Simulation summary

monoclinic RbAuInCl6 [C2] by r²SCAN+rVV10 → E_above_hull 87 meV atom⁻¹, energy of cohesion 2.95 eV/atom, ρ_calc 3.74 g/cm3, ΔH_f (incl. SOC) -1.268 eV/atom
monoclinic Tl2Ag2ZrS4 [C2/m] by r²SCAN → E_above_hull 38 meV atom⁻¹, energy of cohesion 3.84 eV/atom, ρ_calc 6.72 g/cm3, ΔH_f (incl. SOC) -0.757 eV/atom
orthorhombic SmNiGa2 [Cmmm] by r²SCAN → 4p orbital population per Ga atom (occupied states) 2.3, Ga 4p-band center vs. E_F (occupied states) -2.65 eV
cubic Ba2MgSbO6 [Fm-3m] by r²SCAN → a-axis lattice constant 8.194 angstrom, ρ_calc 6.239 g/cm3, average nearest-neighbor distance 2.183 angstrom
tetragonal Y5Al3C4 [P4/mbm] by r²SCAN → average volume per atom 17.4 Å³ per atom
monoclinic Cs2CePa2Se6 [C2/m] by r²SCAN+rVV10 → DOS at the Fermi level 0.38 per eV per atom
monoclinic La6Sb2PTe3 [C2/m] by r²SCAN+rVV10 → average volume per atom 33.1 Å³ per atom
trigonal Mg2Pd3Al [P-3m1] by r²SCAN → 4d orbital population per Pd atom (occupied states) 9.5, Pd 4d-band center vs. E_F (occupied states) -3.52 eV, 3p orbital population per Al atom (occupied states) 2.6, Al 3p-band center vs. E_F (occupied states) -3.45 eV
La2PdPtZn [P21/m] by r²SCAN → absorption cross section per particle volume (C_abs/V) for a small sphere immersed in water, 400 to 700 nm 19 μm²/μm³, absorption cross section per particle volume (C_abs/V) for a small sphere immersed in water, 700 to 1350 nm 6.2 μm²/μm³
orthorhombic InAl2NP2 [Imm2], under biaxial strain of +1.5% in the (001) plane by r²SCAN → longest P bond length in the first coordination shell 2.540 angstrom, ε_⊥ (normal to the (001) plane) -1.719 %
monoclinic Ca2In4Bi3 [C2/m] by r²SCAN+rVV10 → average QTAIM charge of Ca 1.35 e, average QTAIM charge of In -0.14 e, average QTAIM charge of Bi -0.71 e
ScIn [P4/mmm] by r²SCAN, for the best-conducting or the mean polarisation (remark: above a zero of ε1 at 1.31 eV that is too damped to count) → lowest plasmon excitation energy (polarization-averaged or polarized along the best-conducting direction) 13.07 eV
tetragonal Li2Ce2As2O [I4/mmm] by r²SCAN → average volume per atom 19.9 Å³ per atom
cubic Mg3HgSe4 [P-43m], point defect Li_{Mg} by HSE → (+/−) transition level above the valence band 0.70 eV, (+/−) transition level below the conduction band 1.63 eV
P4/nmm BiOCl(001) on R-3m RbHoS2(10-11) by r²SCAN+rVV10 with HSE06 band edges (remark: 4f levels left out) → ΔE_v (BiOCl relative to RbHoS2) -2.88 eV
V12Cu3Ga4AlN4 [R3] by r²SCAN → ρ_calc 7.01 g/cm3, energy of cohesion 4.97 eV/atom, electronic DOS g(E_F) 0.44 per eV per atom